DFT results

crystal	space group	case	functional	result
LuYO$_4$	Cm	(010) slab, top layer LuYO$_4$, then LuYO$_4$	r²SCAN	Lu surface-atom displacement along the outward normal, referenced to the slab center -0.20 Å; Y surface-atom displacement along the outward normal, referenced to the slab center -0.10 Å
Ag$_6$SiO$_8$S	I4$_1$/amd	(112) slab, top layer Ag, then AgO	r²SCAN	Ag surface-atom displacement along the outward normal, referenced to the slab center -0.47 Å